Computed values

Calculations on negative charge carriers (e⁻) in Na2SrMgP2O8 [C2/c] with HSE06+SOC yield a highest power factor over relaxation time (300 K) of 2.8 ×10¹⁰ W/(m K² s), a highest power factor over relaxation time (600 K) of 8.1 ×10¹⁰ W/(m K² s) and a highest power factor over relaxation time (900 K) of 15 ×10¹⁰ W/(m K² s).
With r²SCAN+SOC, we obtain for holes in Sr2TiO3F2 [P4/nmm] a highest power factor over relaxation time (300 K) of 7.6 ×10¹⁰ W/(m K² s), a highest power factor over relaxation time (600 K) of 15 ×10¹⁰ W/(m K² s) and a highest power factor over relaxation time (900 K) of 21 ×10¹⁰ W/(m K² s).
Calculations on free holes in BiLa3O6 [R-3] with HSE06+SOC yield a highest power factor over relaxation time (300 K) of 11 ×10¹⁰ W/(m K² s), a highest power factor over relaxation time (600 K) of 12 ×10¹⁰ W/(m K² s) and a highest power factor over relaxation time (900 K) of 11 ×10¹⁰ W/(m K² s).
With r²SCAN+SOC, we obtain for electrons in Na3InCl6 [P-31c] a highest power factor over relaxation time (300 K) of 3.2 ×10¹⁰ W/(m K² s).
With r²SCAN+SOC, we obtain for free holes in AgBaTeF [P4/nmm] a highest power factor over relaxation time (300 K) of 5.3 ×10¹⁰ W/(m K² s), a highest power factor over relaxation time (600 K) of 10 ×10¹⁰ W/(m K² s) and a highest power factor over relaxation time (900 K) of 18 ×10¹⁰ W/(m K² s).
Calculations on negative charge carriers (e⁻) in BiLuO4 [P2/c] with r²SCAN+SOC (remark: The undoped crystal's own electrons and holes change the coefficient by 10 μV/K or more up to 10¹⁸ per cm³ at 900 K, and the second set's often at heavier doping and lower temperature too. Those values hang on the gap, and on giving electrons and holes the same relaxation time. r2SCAN usually makes a gap too narrow. HSE06 gives these bands a gap of 2.06 eV) yield a highest power factor over relaxation time (300 K) of 2.3 ×10¹⁰ W/(m K² s), a highest power factor over relaxation time (600 K) of 6.3 ×10¹⁰ W/(m K² s) and a highest power factor over relaxation time (900 K) of 11 ×10¹⁰ W/(m K² s).
Calculations on negative charge carriers (e⁻) in alpha-dizirconium oxide phosphate with r²SCAN+SOC yield a highest power factor over relaxation time (300 K) of 9.8 ×10¹⁰ W/(m K² s), a highest power factor over relaxation time (600 K) of 14 ×10¹⁰ W/(m K² s) and a highest power factor over relaxation time (900 K) of 16 ×10¹⁰ W/(m K² s).
With HSE06+SOC, we obtain for negative charge carriers (e⁻) in wurtzite magnesium telluride a highest power factor over relaxation time (300 K) of 12 ×10¹⁰ W/(m K² s), a highest power factor over relaxation time (600 K) of 41 ×10¹⁰ W/(m K² s) and a highest power factor over relaxation time (900 K) of 85 ×10¹⁰ W/(m K² s).
With r²SCAN+SOC, we obtain for free holes in Sn2Na3ClF6 [R-3c] a highest power factor over relaxation time (300 K) of 27 ×10¹⁰ W/(m K² s), a highest power factor over relaxation time (600 K) of 47 ×10¹⁰ W/(m K² s) and a highest power factor over relaxation time (900 K) of 57 ×10¹⁰ W/(m K² s).
Calculations on electrons in RbSrCl3 [Pnma] with r²SCAN+SOC yield a highest power factor over relaxation time (300 K) of 2.7 ×10¹⁰ W/(m K² s), a highest power factor over relaxation time (600 K) of 7.4 ×10¹⁰ W/(m K² s) and a highest power factor over relaxation time (900 K) of 13 ×10¹⁰ W/(m K² s).
With r²SCAN+SOC, we obtain for electrons in Sc2AlF9 [P-3m1] (remark: The electrons are so heavy that they may hop rather than move in bands, which the calculation assumes) a highest power factor over relaxation time (300 K) of 29 ×10¹⁰ W/(m K² s), a highest power factor over relaxation time (600 K) of 36 ×10¹⁰ W/(m K² s) and a highest power factor over relaxation time (900 K) of 37 ×10¹⁰ W/(m K² s).
With HSE06+SOC, we obtain for holes in Y3InO6 [Cmc21] a highest power factor over relaxation time (300 K) of 15 ×10¹⁰ W/(m K² s), a highest power factor over relaxation time (600 K) of 22 ×10¹⁰ W/(m K² s) and a highest power factor over relaxation time (900 K) of 25 ×10¹⁰ W/(m K² s).
Calculations on free holes in γ-tristrontium tungstate with r²SCAN+SOC (remark: The holes are so heavy that they may hop rather than move in bands, which the calculation assumes) yield a highest power factor over relaxation time (300 K) of 1.1 ×10¹⁰ W/(m K² s), a highest power factor over relaxation time (600 K) of 1.1 ×10¹⁰ W/(m K² s) and a highest power factor over relaxation time (900 K) of 1.3 ×10¹⁰ W/(m K² s).
With HSE06+SOC, we obtain for negative charge carriers (e⁻) in Ca4AsPO [I4mm] a highest power factor over relaxation time (300 K) of 2.8 ×10¹⁰ W/(m K² s), a highest power factor over relaxation time (600 K) of 7.3 ×10¹⁰ W/(m K² s) and a highest power factor over relaxation time (900 K) of 13 ×10¹⁰ W/(m K² s).
Calculations on holes in KI [Fm-3m] with r²SCAN+SOC yield a highest power factor over relaxation time (300 K) of 8.8 ×10¹⁰ W/(m K² s), a highest power factor over relaxation time (600 K) of 22 ×10¹⁰ W/(m K² s) and a highest power factor over relaxation time (900 K) of 34 ×10¹⁰ W/(m K² s).
Calculations on free holes in Hf2N2S [P-3m1] with HSE06+SOC yield a highest power factor over relaxation time (300 K) of 2.8 ×10¹⁰ W/(m K² s), a highest power factor over relaxation time (600 K) of 8.1 ×10¹⁰ W/(m K² s) and a highest power factor over relaxation time (900 K) of 17 ×10¹⁰ W/(m K² s).
With HSE06+SOC, we obtain for free holes in half-Heusler zirconium nickel stannide a highest power factor over relaxation time (300 K) of 17 ×10¹⁰ W/(m K² s), a highest power factor over relaxation time (600 K) of 40 ×10¹⁰ W/(m K² s) and a highest power factor over relaxation time (900 K) of 67 ×10¹⁰ W/(m K² s).
Calculations on holes in Cs3GeF7 [P4/mbm] with HSE06+SOC yield a highest power factor over relaxation time (300 K) of 35 ×10¹⁰ W/(m K² s), a highest power factor over relaxation time (600 K) of 45 ×10¹⁰ W/(m K² s) and a highest power factor over relaxation time (900 K) of 46 ×10¹⁰ W/(m K² s).
Calculations on negative charge carriers (e⁻) in InAgP2Se6 [P-31c] with HSE06+SOC yield a highest power factor over relaxation time (with a coefficient of at least 100 microvolt per K, 600 K) of 5.1 ×10¹⁰ W/(m K² s) and a highest power factor over relaxation time (with a coefficient of at least 100 microvolt per K, 900 K) of 10 ×10¹⁰ W/(m K² s).
With HSE06+SOC, we obtain for electrons in MgCd2Se2S [Cmc21] a highest power factor over relaxation time (300 K) of 1.7 ×10¹⁰ W/(m K² s), a highest power factor over relaxation time (600 K) of 4.7 ×10¹⁰ W/(m K² s) and a highest power factor over relaxation time (900 K) of 8.4 ×10¹⁰ W/(m K² s).
With HSE06+SOC, we obtain for free holes in Ag2BaSiSe4 [I222] a highest power factor over relaxation time (300 K) of 2.5 ×10¹⁰ W/(m K² s), a highest power factor over relaxation time (600 K) of 6.9 ×10¹⁰ W/(m K² s) and a highest power factor over relaxation time (900 K) of 12 ×10¹⁰ W/(m K² s).
Calculations on free holes in thorium titanate (ThTi2O6) [C2/c] with HSE06+SOC yield a highest power factor over relaxation time (300 K) of 17 ×10¹⁰ W/(m K² s), a highest power factor over relaxation time (600 K) of 25 ×10¹⁰ W/(m K² s) and a highest power factor over relaxation time (900 K) of 27 ×10¹⁰ W/(m K² s).
With r²SCAN+SOC, we obtain for free holes in SnBeAsP [Cc] (remark: The undoped crystal's own electrons and holes change the coefficient by 10 μV/K or more up to 10¹⁸ per cm³ at 900 K, and the second set's often at heavier doping and lower temperature too. Those values hang on the gap, and on giving electrons and holes the same relaxation time. r2SCAN usually makes a gap too narrow. HSE06 gives these bands a gap of 1.34 eV) a highest power factor over relaxation time (with a coefficient of at least 100 microvolt per K, 300 K) of 6.2 ×10¹⁰ W/(m K² s) and a highest power factor over relaxation time (with a coefficient of at least 100 microvolt per K, 600 K) of 25 ×10¹⁰ W/(m K² s).
With HSE06+SOC, we obtain for negative charge carriers (e⁻) in AlGaBaS4 [P4/nbm] a highest power factor over relaxation time (with a coefficient of at least 100 microvolt per K, 600 K) of 7.6 ×10¹⁰ W/(m K² s) and a highest power factor over relaxation time (with a coefficient of at least 100 microvolt per K, 900 K) of 16 ×10¹⁰ W/(m K² s).
Calculations on negative charge carriers (e⁻) in Rh2CaO4 [Pnma] with HSE06+SOC yield a highest power factor over relaxation time (300 K) of 7.7 ×10¹⁰ W/(m K² s), a highest power factor over relaxation time (600 K) of 19 ×10¹⁰ W/(m K² s) and a highest power factor over relaxation time (900 K) of 28 ×10¹⁰ W/(m K² s).
With r²SCAN+SOC, we obtain for electrons in Cu3NbTe3S [R3m] (remark: The undoped crystal's own electrons and holes change the coefficient by 10 μV/K or more up to 10¹⁸ per cm³ at 900 K, and the second set's often at heavier doping and lower temperature too. Those values hang on the gap, and on giving electrons and holes the same relaxation time. r2SCAN usually makes a gap too narrow. HSE06 gives these bands a gap of 1.39 eV) a highest power factor over relaxation time (300 K) of 13 ×10¹⁰ W/(m K² s), a highest power factor over relaxation time (600 K) of 27 ×10¹⁰ W/(m K² s) and a highest power factor over relaxation time (900 K) of 34 ×10¹⁰ W/(m K² s).
With HSE06+SOC, we obtain for free holes in sinhalite (AlMgBO4) a highest power factor over relaxation time (300 K) of 17 ×10¹⁰ W/(m K² s), a highest power factor over relaxation time (600 K) of 27 ×10¹⁰ W/(m K² s) and a highest power factor over relaxation time (900 K) of 30 ×10¹⁰ W/(m K² s).
Calculations on free holes in Sn2Zn2AsP3 [C2] with r²SCAN+SOC (remark: The undoped crystal's own electrons and holes change the coefficient by 10 μV/K or more up to 10¹⁸ per cm³ at 900 K, and the second set's often at heavier doping and lower temperature too. Those values hang on the gap, and on giving electrons and holes the same relaxation time. r2SCAN usually makes a gap too narrow. HSE06 gives these bands a gap of 1.37 eV) yield a highest power factor over relaxation time (with a coefficient of at least 100 microvolt per K, 300 K) of 11 ×10¹⁰ W/(m K² s).
With HSE06+SOC, we obtain for holes in MgAgSb [F-43m] a highest power factor over relaxation time (300 K) of 0.53 ×10¹⁰ W/(m K² s), a highest power factor over relaxation time (600 K) of 2.2 ×10¹⁰ W/(m K² s) and a highest power factor over relaxation time (900 K) of 4.8 ×10¹⁰ W/(m K² s).
Calculations on negative charge carriers (e⁻) in BiAgSeS [P63mc] with r²SCAN+SOC (remark: The undoped crystal's own electrons and holes change the coefficient by 10 μV/K or more up to 10¹⁸ per cm³ at 600 K and up to 10¹⁹ at 900 K, and the second set's often at heavier doping and lower temperature too. Those values hang on the gap, and on giving electrons and holes the same relaxation time. r2SCAN usually makes a gap too narrow. HSE06 gives these bands a gap of 0.85 eV) yield a highest power factor over relaxation time (300 K) of 3.8 ×10¹⁰ W/(m K² s), a highest power factor over relaxation time (600 K) of 11 ×10¹⁰ W/(m K² s) and a highest power factor over relaxation time (900 K) of 19 ×10¹⁰ W/(m K² s).
With HSE06 hybrid DFT, we obtain for negative charge carriers (e⁻) in Ti5CaO11 [Pnma] a highest power factor over relaxation time (300 K) of 8.7 ×10¹⁰ W/(m K² s), a highest power factor over relaxation time (600 K) of 18 ×10¹⁰ W/(m K² s) and a highest power factor over relaxation time (900 K) of 22 ×10¹⁰ W/(m K² s).
With HSE06+SOC, we obtain for free holes in V3RhO9 [C2/c] a highest power factor over relaxation time (300 K) of 12 ×10¹⁰ W/(m K² s), a highest power factor over relaxation time (600 K) of 12 ×10¹⁰ W/(m K² s) and a highest power factor over relaxation time (900 K) of 11 ×10¹⁰ W/(m K² s).